Simulation summary

Calculations on L12 TiPt₃ with r2SCAN+rVV10 yield a volume of the unit cell of 60.02 Å³ and a number of atoms in the cell of 4.
With SevenNet-0 (machine-learned potential), we obtain for KHBr₂ (No. 166) a unit-cell volume (hexagonal axes) of 446.5 Å³ and a number of formula units Z of 3.
Calculations on elpasolite Cs₂KGaF₆ with DFT (r2SCAN) yield a unit cell volume (Z = 4) of 723.7 Å³.
With SevenNet-l3i5 (machine-learned potential), we obtain for anti-NiAs-type niobium nitride a cell volume V of 43.82 Å³ and a number of formula units Z of 2.
Calculations on MoAu₅ (No. 10) with EAM (force field) yield a unit cell volume of 102.8 Å³ and a number of atoms in the cell of 6.
Calculations on Y2Au3Zn (R-3m) with MACE-MPA-0 (machine-learned potential) yield a unit cell volume (hexagonal axes) of 371.1 Å³ and a number of atoms in the cell of 18.
Calculations on Cd₂Al₂Se₃Te₂ (No. 164) with PBEsol+D3(BJ) yield a volume of the unit cell of 234.7 Å³, a number of atoms in the cell of 9 and a volume per atom of 26.07 Å³.
Calculations on Ir₄MgZnHf₂ (No. 139) with MS1 yield a volume of the unit cell of 245.7 Å³ and a number of formula units Z of 2.
With DFT (LDA), we obtain for Ge₂ZrSnO₆ (No. 160) a volume of the unit cell (hexagonal axes, Z = 3) of 409.5 Å³.
Calculations on CuGe7V8O32 (Cm) with DFT (r2SCAN) yield a cell volume V of 924.5 Å³ and a number of formula units Z of 2.
With DFT-PBEsol, we obtain for AlCu (No. 11) a unit cell volume of 53.21 Å³, a number of formula units Z of 2 and a volume per atom of 13.30 Å³.
Calculations on pyrite-type zinc diselenide (No. 205) with PET-MAD-S 1.6 (machine-learned potential) yield a unit-cell volume (12 atoms) of 250.0 Å³.
Calculations on MgTa2N3 (P63/mcm) with r2SCANh yield a volume of the unit cell (Z = 4) of 243.8 Å³.
With BEEF-vdW, we obtain for lanthanum nickel carbide (LaNiC₂) (No. 38) a unit-cell volume (8 atoms) of 113.6 Å³.
Calculations on rock-salt gallium nitride with GFN1-xTB (tight binding) yield a cell volume of 88.03 Å³ and a number of atoms in the cell of 8.
With DFT (r2SCAN), we obtain for C15 CaPt₂ (No. 227) a cell volume V (Z = 8) of 449.2 Å³.
With PET-OMAD-S (machine-learned potential), we obtain for Sn2ZnS3 (P-3m1) a cell volume (Z = 1) of 124.2 Å³.
With DFT (r2SCAN), we obtain for magnesium oxide (MgO) (No. 194) a unit cell volume (Z = 8) of 149.3 Å³.
With DFT (r2SCAN), we obtain for Y₂Pd₄ZnAl₃ (No. 115) a unit cell volume of 183.3 Å³ and a number of formula units Z of 1.
Calculations on Rb2MgSiTe2Se2 (Fmm2) with r2SCAN+rVV10 yield a unit cell volume (Z = 4) of 1004 Å³ and a volume per atom of 31.37 Å³.
With DFT (r2SCAN), we obtain for YZnSb (No. 194) a volume of the conventional unit cell of 277.5 Å³ and a number of atoms in the cell of 12.
Calculations on AsSb₃Se₄Te₂ (No. 6) with vdW-DF3-opt1 yield a unit-cell volume (Z = 1) of 274.3 Å³.
With DFT (r2SCAN), we obtain for GaGe₂ (No. 141) a cell volume of 277.7 Å³ and a number of atoms in the cell of 12.
With DFT (r2SCAN), we obtain for Mg2CdSnSe4 (C2) a unit-cell volume (32 atoms) of 736.6 Å³ and a volume per atom of 23.02 Å³.
Calculations on CrB-type YGe with hybrid DFT (HSE06) yield a volume of the unit cell (8 atoms) of 181.1 Å³ and a volume per atom of 22.64 Å³.
With DFT (r2SCAN), we obtain for LuRuB₄ (No. 55) a volume of the conventional unit cell (Z = 4) of 235.0 Å³.
Calculations on TiNi₂Al₉ (No. 2) with DFT-PBEsol yield a volume of the conventional unit cell (Z = 1) of 174.6 Å³ and a volume per atom of 14.55 Å³.
Calculations on Sr₂LaNbO₆ (No. 12) with AM05 yield a conventional cell volume (20 atoms) of 300.8 Å³ and a volume per atom of 15.04 Å³.
Calculations on In₈P₃As₄Sb (No. 6) with AM05 yield a volume of the unit cell of 449.4 Å³ and a number of atoms in the cell of 16.
With DFT (r2SCAN), we obtain for Na3PaNp3S8 (R-3m) a unit cell volume (hexagonal axes) of 1159 Å³ and a number of formula units Z of 3.
With DFT (r2SCAN), we obtain for ScAl3C3 (P63/mmc) a cell volume (14 atoms) of 162.1 Å³.
With DFT-PBEsol, we obtain for Sr₂Ti₂P₂OF₂ (No. 139) a unit cell volume (Z = 2) of 297.8 Å³.